Q: What does DFT-r2SCAN give for AlY5Se4 (I4/m, no. 87)?
A: The energy above hull is 3 meV/atom, the cohesive energy is 5.15 eV/atom, the states at Fermi level is 0.31 per eV per atom, the unenhanced Sommerfeld coefficient is 7.3 mJ/(mol K²) and the density is 5.28 g/cm³.

Task: estimate the DFT-r2SCAN result for Ti2Ni9Ru (P4/mmm).
Answer: energy above hull 75 meV/atom, cohesive energy 5.03 eV/atom, states at Fermi level 0.38 per eV per atom, unenhanced Sommerfeld coefficient 10.9 mJ/(mol K²) and density 8.74 g/cm³

Q: What does DFT-r2SCAN give for AgPt (Pmmn, no. 59)?
A: The energy above hull is 37 meV/atom, the cohesive energy is 4.32 eV/atom, the states at Fermi level is 0.38 per eV per atom, the unenhanced Sommerfeld coefficient is 1.80 mJ/(mol K²), the density is 15.53 g/cm³ and the formation energy with spin-orbit coupling is -0.029 eV/atom.

Task: estimate the DFT-r2SCAN result for Al2CuRu (Cmme, no. 67).
Answer: energy above hull 54 meV/atom, cohesive energy 4.88 eV/atom, states at Fermi level 0.50 per eV per atom, unenhanced Sommerfeld coefficient 4.72 mJ/(mol K²) and density 6.88 g/cm³

Task: estimate the DFT-r2SCAN result for GaZn2Y (Amm2, no. 38).
Answer: energy above hull 53 meV/atom, cohesive energy 2.97 eV/atom, states at Fermi level 0.31 per eV per atom, unenhanced Sommerfeld coefficient 2.92 mJ/(mol K²) and density 6.61 g/cm³

Task: estimate the DFT-r2SCAN result for Mg2Rh5GeSi2 (P4/mbm).
Answer: energy above hull 20 meV/atom, cohesive energy 5.12 eV/atom, states at Fermi level 0.25 per eV per atom, unenhanced Sommerfeld coefficient 5.9 mJ/(mol K²) and density 7.89 g/cm³

Task: estimate the PBEsol+DMFT result for SnCoLa2 (R3m, no. 160) (under biaxial strain of -1.6% in the (11-20) plane).
Answer: electronic heat capacity coefficient γ 14.792 mJ/(mol K²)

Q: What does r2SCAN+rVV10 give for Pd2Sr2As (C2/m, no. 12)?
A: The energy above hull is 146 meV/atom, the cohesive energy is 3.98 eV/atom, the states at Fermi level is 0.43 per eV per atom, the unenhanced Sommerfeld coefficient is 5.10 mJ/(mol K²) and the density is 6.06 g/cm³.

Task: estimate the DFT-r2SCAN result for Hf8C4ON3 (R-3m, no. 166).
Answer: energy above hull 32 meV/atom, cohesive energy 7.81 eV/atom, states at Fermi level 0.18 per eV per atom, unenhanced Sommerfeld coefficient 6.9 mJ/(mol K²), density 13.18 g/cm³ and formation energy with spin-orbit coupling -1.643 eV/atom

Task: estimate the r2SCAN, quasi-harmonic to first order, at constant pressure, with the electrons' part, if any result for ordered TiSn0.125Si0.875 (P-1, no. 2).
Answer: heat capacity at constant pressure at 300 K by r2SCAN 44.0 J/(mol K)

Q: What does PET-OMat, harmonic, at constant volume, on a structure that the potential relaxed and DFT didn't give for Ti2MnGeO6 (P-3, no. 147)?
A: The harmonic heat capacity at 298 K by a learned potential is 196 J/(mol K).

Task: estimate the DFT-r2SCAN result for YZrRhIr (P4mm).
Answer: energy above hull 47 meV/atom, cohesive energy 6.47 eV/atom, states at Fermi level 0.71 per eV per atom, unenhanced Sommerfeld coefficient 6.72 mJ/(mol K²), density 10.41 g/cm³ and formation energy with spin-orbit coupling -0.870 eV/atom